{"formula": "O3-type sodium chromium disulfide", "xc": "PBEsol", "unit cell volume (hexagonal axes, 12 atoms) [Å³]": 208.5, "volume per atom [Å³]": 17.37}
{"formula": "Zn2AsBr", "sg": "I-42d", "xc": "r2SCAN", "volume of the unit cell (Z = 4) [Å³]": 398.8}
{"formula": "InGeSb", "sg": "Cm", "xc": "PET-MAD-S 1.6 (machine-learned potential)", "cell volume V (12 atoms) [Å³]": 300.1}
{"formula": "Ba3Sb2Se7", "sg": "C2/c", "xc": "r2SCAN+rVV10", "unit cell volume [Å³]": 3082, "number of formula units Z": 8}
{"formula": "Al2B2N3P", "sg": "Cm", "xc": "PBEsol", "unit cell volume (16 atoms) [Å³]": 179.3}
{"formula": "ZnGaPS", "sg": "Pmn21", "xc": "r2SCAN", "cell volume V (8 atoms) [Å³]": 159.7}
{"formula": "NaLiZnSe2", "sg": "P3m1", "xc": "HSE06", "unit cell volume (Z = 1) [Å³]": 105.7, "volume per atom [Å³]": 21.14}
{"formula": "NaNi2SbO6", "sg": "P312", "xc": "r2SCAN+U", "cell volume V [Å³]": 126.7, "number of formula units Z": 1, "volume per atom [Å³]": 12.67}
{"formula": "LiHg2AlSe4", "sg": "I-4", "xc": "PET-OMat-S+D3(BJ) (machine-learned potential)", "unit-cell volume [Å³]": 409.0, "number of formula units Z": 2}
{"formula": "Bi2Se2S", "sg": "Pnma", "xc": "r2SCAN+rVV10", "volume of the unit cell [Å³]": 551.8, "number of atoms in the cell": 20, "volume per atom [Å³]": 27.59}
{"formula": "NbZn2Ga", "sg": "P4/mmm", "xc": "rMS-RPBEl", "cell volume [Å³]": 59.95, "number of formula units Z": 1, "volume per atom [Å³]": 14.99}
{"formula": "Li2CaGe", "sg": "Pmmn", "xc": "r2SCAN", "unit cell volume [Å³]": 167.8, "number of formula units Z": 2}
{"formula": "VNbO4", "sg": "Cmm2", "xc": "r2SCAN", "volume of the conventional unit cell [Å³]": 132.9, "number of formula units Z": 2}
{"formula": "AlRu", "sg": "P6_3/mmc", "xc": "r2SCAN", "unit cell volume [Å³]": 55.29, "number of atoms in the cell": 4, "volume per atom [Å³]": 13.82}
{"formula": "ordered PbS0.5Se0.25Te0.25", "sg": "C2/m", "xc": "PET-OMat-S (machine-learned potential)", "unit-cell volume [Å³]": 476.1, "number of atoms in the cell": 16}
{"formula": "Ta3Ru3AgAl", "sg": "Pmm2", "xc": "PBEsol", "cell volume V (8 atoms) [Å³]": 123.8, "volume per atom [Å³]": 15.47}
{"formula": "RbKCl2", "sg": "R-3m", "xc": "r2SCAN", "unit cell volume (hexagonal axes) [Å³]": 402.4, "number of formula units Z": 3, "volume per atom [Å³]": 33.53}
{"formula": "Ga3AsSb2", "sg": "I-4m2", "xc": "PET-OMAD-S (machine-learned potential)", "conventional cell volume [Å³]": 318.0, "number of formula units Z": 2}
{"formula": "TiIr", "sg": "Cmmm", "xc": "r2SCAN", "unit-cell volume (Z = 4) [Å³]": 118.7, "volume per atom [Å³]": 14.84}
{"formula": "WPdP8", "sg": "P-1", "xc": "r2SCAN", "unit-cell volume (10 atoms) [Å³]": 172.8}
{"formula": "LiAgCdSiSe3Te", "sg": "P1", "xc": "optB88-vdW", "volume of the unit cell (8 atoms) [Å³]": 215.2}
{"formula": "lithium gallate", "sg": "P-3m1", "xc": "r2SCAN+rVV10", "unit cell volume (Z = 2) [Å³]": 80.08}
{"formula": "ZnBe2I4Br2", "sg": "Ibam", "xc": "r2SCAN+rVV10", "unit cell volume [Å³]": 1205, "number of atoms in the cell": 36}
{"formula": "ordered SrZr0.5Hf0.5O3", "sg": "P4/mmm", "xc": "PBEsol", "unit cell volume [Å³]": 139.3, "number of atoms in the cell": 10}